Calculated properties

| Compound | Symmetry | Case | Theory | Result | expt. |
|---|---|---|---|---|---|
| Cd2HgSe3 | Cc | -1.5% biaxial strain in the (001) plane | r²SCAN | lattice constant a 7.418 Å; lattice constant b 12.85 Å; length of lattice vector c 7.616 Å; volumetric mass density 6.410 g cm⁻³; avg. NN distance rNN 2.642 Å; shortest Hg–X distance (X in the first shell) 2.660 Å | - |
| rhombohedral La2Pt15Ag2 | R-3m | - | r²SCAN | formation energy from the elements -0.5 eV atom⁻¹ | - |
| tetragonal Mn2Co2NiRhGa2 | P-4m2 | - | r²SCAN | n(Rh 4d) per atom summed over filled states 8.4; centre of gravity of the occupied Rh 4d states with respect to the Fermi energy -2.88 eV; n(Ga 4s) per atom summed over filled states 1.2; centre of gravity of the occupied Ga 4s states with respect to the Fermi energy -7.49 eV; n(Ga 4p) per atom summed over filled states 2.7; centre of gravity of the occupied Ga 4p states with respect to the Fermi energy -3.75 eV | - |
| monoclinic Au6Zn5Al | C2/m | - | r²SCAN | N(EF) 0.21 per eV per atom | - |
| orthorhombic Ho2Rh3Sn5 | Cmc21 | - | r²SCAN | PDOS(EF) of holmium 5d orbitals per eV per atom of Ho 0.46; PDOS(EF) of rhodium 4d orbitals per eV per atom of Rh 0.36; PDOS(EF) of tin 5s orbitals per eV per atom of Sn 0.040; PDOS(EF) of tin 5p orbitals per eV per atom of Sn 0.29 | - |
| Hg0.4375Cd0.5625Se/ZnTe on GaSb(001) | - | - | HSE06+SOC | CBO (ZnTe − Hg0.4375Cd0.5625Se) 1.82 eV; VBO (Hg0.4375Cd0.5625Se − ZnTe) -0.469 eV; calculated Eg(Hg0.4375Cd0.5625Se) 0.608 eV; calculated Eg(ZnTe) 1.96 eV | - |
| AgMnRhCl6 | P-31c | - | r2SCAN+U | average volume per atom 22 Å^3/atom | - |
| β-Pb3(PO4)2 | R-3m | - | r2SCAN+rVV10 | shear modulus 14.9 GPa; E-modulus 42.3 GPa; Poisson ratio (ν) 0.42; volumetric mass density 7.78 g cm⁻³; modulus of hydrostatic compression 83.2 GPa; universal elastic anisotropy index 11 | bulk modulus = 43.93 GPa (trigonal high-pressure phase, 298 K, fit to data at 1.8-6 GPa, extrapolated to zero pressure, compression); Pb3(PO4)2 (low-temperature monoclinic, C2/c): density = 7.38 g/cm³ (single crystal, directly measured density) |